First-principles data

DFT (r2SCAN) predicts that the La 3d core level of LaAg8Zn4 (I4/mmm) (reference: fcc lanthanum, in space group 225) has an initial state part of the shift of 0.34 eV.